First-principles data

CaAuBr4 in P2_1/c | r²SCAN+rVV10 | calculated least direct gap 0.54 eV | calculated band gap with spin-orbit coupling 0.53 eV
VOF in P21 | r²SCAN+U | rms displacement at 298 K (V, a) 0.066 Å | rms displacement at 298 K (V, b) 0.065 Å | rms displacement at 298 K (V, c) 0.058 Å | rms displacement at 298 K (O, a) 0.083 Å | rms displacement at 298 K (O, b) 0.080 Å | rms displacement at 298 K (O, c) 0.068 Å
wurtzite GaN in P63mc, Ca on Ga's site next to Li on Ga's site | HSE06 (remark: the host may rearrange around Ca_Ga–Li_Ga(0)) | net spin moment (charge 0) 1 μB
C10H10N2O in P-1 | r²SCAN+rVV10 | electron density of states mass 5.7 m_e | effective density of conduction states at 300 K 3.4e+20 per cm³ | distance to the next conduction band 0.11 eV | hole mass 6.4 m_e | hole density of states mass 12 m_e | effective density of valence states at 300 K 1e+21 per cm³
V4MoAl in P4/mmm | r²SCAN | permittivity at 633 nm (ε1) -4.8 | permittivity at 633 nm (ε2) 29
BaCa2P2 in P-3m1 | r²SCAN+rVV10 | highest phonon frequency 324 cm-1 | highest longitudinal phonon frequency at gamma 324 cm-1 | mean phonon frequency 170 cm-1 | Debye temperature of the mean phonon frequency 326 K | widest phonon gap 8 cm-1 | zero point energy 31.6 meV/atom
CuCo3Sn2S8 in Imm2, at T = 300 K | r²SCAN (remark: metallic, and in good metals electrons carry most of the heat; the lattice part leaves out scattering by electrons, so may be too high) | lattice thermal conductivity (a) 6.8 W/(m K) | lattice thermal conductivity (b) 7.0 W/(m K) | lattice thermal conductivity (c) 7.5 W/(m K)
HgCd2S3 in Cmc2_1, conduction-band electrons | HSE06+SOC | Seebeck coefficient at 600 K (doping 1e+18 per cm³) -339 μV/K | Seebeck coefficient at 600 K (doping 1e+19 per cm³) -158 μV/K | Seebeck coefficient at 600 K (doping 1e+20 per cm³) -49 μV/K
RbTl3(SeO4)2 in P-3m1 | r²SCAN | hole mass (in the ab plane) 2.6 m_e | hole mass (along c) 6.4 m_e
Ir5PdAl6 in Cmmm | r²SCAN | energy of formation -0.99 eV/atom
C2H6Cl2SO in P21, at 2 GPa | r²SCAN+D3(BJ) | longest distance from H to its first shell of neighbours 1.089 Å | change in volume -12.30 %
CdPbSSe in P-6m2 | PET-MAD-S 1.6 (machine-learned potential) | volume 24.9 Å³/atom
post-perovskite MgGeO3, substitutional N on the O site, 8f (0, 0.37, 0.56) | r²SCAN with HSE06 band edges | transition level above valence band (0/-1) 2.72 eV | transition level below conduction band (0/-1) 2.01 eV
MnNi4Zn in C2/m | r²SCAN | shear modulus 71.7 GPa | Young's modulus 190 GPa | Poisson ratio 0.32 | density 8.65 g/cm³ | hydrostatic bulk modulus 176 GPa | universal anisotropy index 1.9
Cr2O3 in R-3c, on the r2SCAN+U structure | HSE06 | calculated band gap 4.52 eV; vs experiment: band gap = 3.3 eV (mostly optical)
Rb2SrPuO6 in Fm-3m | r²SCAN | calculated band gap 0.71 eV